Task: estimate the r²SCAN+rVV10 result for Ba2P7I [P21/m].
Answer: electron mass parallel to the b-axis 0.63 m_0, effective mass m<sub>n</sub>* for electrons 11° away from the c axis 1.0 m_0 and effective electron mass at 11° to the a* axis 1.4 m_0